DFT results

1. Sn$_{5}$Zn$_{6}$Sr$_{3}$ (Pmmn): r²SCAN E$_{hull}$ 54 meV atom⁻¹, cohesion energy 2.55 eV per atom, N(E$_{F}$) 0.35 per eV per atom, unrenormalized Sommerfeld coefficient γ$_{0}$ 11.5 mJ/(mol K²), volumetric mass density 6.08 g/cm^3, formation enthalpy with spin-orbit coupling -0.375 eV per atom
2. TiCuSr$_{2}$Se$_{5}$ (Cmc2$_{1}$): r²SCAN E$_{hull}$ 79 meV atom⁻¹, cohesion energy 4.21 eV per atom, N(E$_{F}$) 0.45 per eV per atom, unrenormalized Sommerfeld coefficient γ$_{0}$ 9.54 mJ/(mol K²), volumetric mass density 5.16 g/cm^3
3. Ga$_{3}$Zn$_{4}$AuCa$_{2}$ (P$\bar{4}$m2): r²SCAN E$_{hull}$ 49 meV atom⁻¹, cohesion energy 2.61 eV per atom, N(E$_{F}$) 0.39 per eV per atom, unrenormalized Sommerfeld coefficient γ$_{0}$ 9.3 mJ/(mol K²), volumetric mass density 6.53 g/cm^3, formation enthalpy with spin-orbit coupling -0.415 eV per atom
4. Ta$_{3}$Ti$_{4}$ (P2$_{1}$/m): r²SCAN E$_{hull}$ 79 meV atom⁻¹, cohesion energy 6.01 eV per atom, N(E$_{F}$) 1.17 per eV per atom, unrenormalized Sommerfeld coefficient γ$_{0}$ 19.25 mJ/(mol K²), volumetric mass density 9.86 g/cm^3, formation enthalpy with spin-orbit coupling 0.070 eV per atom
5. Sc2ZrAl3 (Imma): r²SCAN E$_{hull}$ 32 meV atom⁻¹, cohesion energy 4.55 eV per atom, N(E$_{F}$) 0.63 per eV per atom, unrenormalized Sommerfeld coefficient γ$_{0}$ 8.88 mJ/(mol K²), volumetric mass density 3.76 g/cm^3
6. La3Pd2AgIn3 (P-62m): r²SCAN E$_{hull}$ 0.0 meV atom⁻¹, cohesion energy 4.12 eV per atom, N(E$_{F}$) 0.58 per eV per atom, unrenormalized Sommerfeld coefficient γ$_{0}$ 12.24 mJ/(mol K²), volumetric mass density 8.07 g/cm^3
7. α-ReO$_{2}$: r²SCAN E$_{hull}$ 86 meV atom⁻¹, cohesion energy 5.97 eV per atom, N(E$_{F}$) 0.09 per eV per atom, unrenormalized Sommerfeld coefficient γ$_{0}$ 0.63 mJ/(mol K²), volumetric mass density 11.14 g/cm^3, formation enthalpy with spin-orbit coupling -1.539 eV per atom; vs measured: density = 11.4 g/cm³ (distorted rutile), formation enthalpy = -432.6 kJ/mol, or -1.495 eV/atom (monoclinic, 298 K)
8. Sn$_{2}$CuRh$_{2}$ (Pmma): r²SCAN E$_{hull}$ 31 meV atom⁻¹, cohesion energy 4.62 eV per atom, N(E$_{F}$) 0.44 per eV per atom, unrenormalized Sommerfeld coefficient γ$_{0}$ 5.25 mJ/(mol K²), volumetric mass density 9.82 g/cm^3, formation enthalpy with spin-orbit coupling -0.355 eV per atom
9. Al$_{5}$Pt$_{3}$Sc$_{2}$ (Cmc2$_{1}$): r²SCAN E$_{hull}$ 29 meV atom⁻¹, cohesion energy 5.37 eV per atom, N(E$_{F}$) 0.42 per eV per atom, unrenormalized Sommerfeld coefficient γ$_{0}$ 9.9 mJ/(mol K²), volumetric mass density 7.97 g/cm^3, formation enthalpy with spin-orbit coupling -1.060 eV per atom
10. RuGdAsO (P4/nmm): r²SCAN E$_{hull}$ 0.0 meV atom⁻¹, cohesion energy 6.03 eV per atom, N(E$_{F}$) 0.23 per eV per atom, unrenormalized Sommerfeld coefficient γ$_{0}$ 2.16 mJ/(mol K²), volumetric mass density 8.69 g/cm^3
11. IrTcCaSi$_{2}$ (I$\bar{4}$m2): r²SCAN E$_{hull}$ 0.0 meV atom⁻¹, cohesion energy 5.76 eV per atom, N(E$_{F}$) 0.30 per eV per atom, unrenormalized Sommerfeld coefficient γ$_{0}$ 3.60 mJ/(mol K²), volumetric mass density 7.49 g/cm^3, formation enthalpy with spin-orbit coupling -0.789 eV per atom
12. Ta2Nb4C3P3 (C2/c): r²SCAN E$_{hull}$ 31 meV atom⁻¹, cohesion energy 7.10 eV per atom, N(E$_{F}$) 0.32 per eV per atom, unrenormalized Sommerfeld coefficient γ$_{0}$ 9.0 mJ/(mol K²), volumetric mass density 8.77 g/cm^3, formation enthalpy with spin-orbit coupling -0.873 eV per atom
13. Eu$_{4}$Cs$_{3}$Cl$_{12}$ (Im$\bar{3}$): r2SCAN+rVV10 E$_{hull}$ 9 meV atom⁻¹, cohesion energy 4.10 eV per atom, N(E$_{F}$) 0.89 per eV per atom, unrenormalized Sommerfeld coefficient γ$_{0}$ 39.9 mJ/(mol K²), volumetric mass density 3.52 g/cm^3
14. TlFrAs (P$\bar{1}$): r2SCAN+rVV10 E$_{hull}$ 0.0 meV atom⁻¹, N(E$_{F}$) 0.02 per eV per atom, unrenormalized Sommerfeld coefficient γ$_{0}$ 0.15 mJ/(mol K²), volumetric mass density 7.20 g/cm^3, formation enthalpy with spin-orbit coupling -0.370 eV per atom
15. Y3Ag4Sn2Si2 (Immm): r²SCAN E$_{hull}$ 7 meV atom⁻¹, cohesion energy 4.16 eV per atom, N(E$_{F}$) 0.23 per eV per atom, unrenormalized Sommerfeld coefficient γ$_{0}$ 5.9 mJ/(mol K²), volumetric mass density 7.04 g/cm^3, formation enthalpy with spin-orbit coupling -0.549 eV per atom
16. Ta$_{2}$CSeS (P3m1): r2SCAN+rVV10 E$_{hull}$ 6 meV atom⁻¹, cohesion energy 7.03 eV per atom, N(E$_{F}$) 0.19 per eV per atom, unrenormalized Sommerfeld coefficient γ$_{0}$ 2.25 mJ/(mol K²), volumetric mass density 9.70 g/cm^3, formation enthalpy with spin-orbit coupling -0.994 eV per atom